Calculated properties

Formula	Symmetry	Method	Result
Sc₃Sb₂S	P3̄m1	r2SCAN	quadrupole coupling size (S) 4.24 MHz; highest NQR line (S) 2.12 MHz
TbScGe	I4/mmm	r2SCAN	quadrupole coupling size (Ge) 4.58 MHz; highest NQR line (Ge) 0.763 MHz
C₁₀H₂₂Br₂N₄O₂	P1̄	r²SCAN+rVV10	quadrupole coupling size (Br) 45.3 MHz; highest NQR line (Br) 24.0 MHz
Li₄ZrNbTe₂O₁₂	P1	r2SCAN	quadrupole coupling size (Nb) 54.1 MHz; highest NQR line (Nb) 9.02 MHz
NbCuAl	I4mm	r2SCAN	quadrupole coupling size (Cu) 7.16 MHz; highest NQR line (Cu) 3.58 MHz; field gradient Vzz (Al) -1.22 ×10²¹ V/m²; field gradient's asymmetry (Al) 0.00; quadrupole coupling size (Al) 4.31 MHz; highest NQR line (Al) 1.29 MHz
SrB2Cl8	C2/c	r²SCAN+rVV10	quadrupole coupling size (B) 0.711 MHz; highest NQR line (B) 0.381 MHz
Sr₂CoTiO₆	P4/mmm	r²SCAN+U	quadrupole coupling size (Co) 142 MHz; highest NQR line (Co) 30.5 MHz; field gradient Vzz (Ti) 2.38 ×10²¹ V/m²; field gradient's asymmetry (Ti) 0.00; quadrupole coupling size (Ti) 14.2 MHz; highest NQR line (Ti) 3.05 MHz
BaLaCrTiO₆	F4̄3m	r²SCAN+U	quadrupole coupling size (La) 0.077 MHz; highest NQR line (La) 0.016 MHz; field gradient Vzz (Cr) 0.054 ×10²¹ V/m²; field gradient's asymmetry (Cr) 0.00; quadrupole coupling size (Cr) 0.195 MHz; highest NQR line (Cr) 0.098 MHz
BaPt₃Ga₄	P4/mmm	r2SCAN	quadrupole coupling size (Ga) 9.60 MHz; highest NQR line (Ga) 4.95 MHz
Pd3AuBi6Sb2	R-3	r²SCAN+rVV10	quadrupole coupling size (Bi) 149 MHz; highest NQR line (Bi) 23.9 MHz; field gradient Vzz (Sb) 8.14 ×10²¹ V/m²; field gradient's asymmetry (Sb) 0.00; quadrupole coupling size (Sb) 107 MHz; highest NQR line (Sb) 32.1 MHz
C₁₂H₁₇NS	P2₁	r²SCAN+rVV10	quadrupole coupling size (S) 41.8 MHz; highest NQR line (S) 22.3 MHz
Sc5Bi3S	P63/mcm	r2SCAN	quadrupole coupling size (S) 4.17 MHz; highest NQR line (S) 2.09 MHz